Computed values

| compound | symmetry | method | unit cell volume (12 atoms) [Å³] |
|---|---|---|---|
| SnTiO4 | Cmmm | GGA-PBE | 139.8 |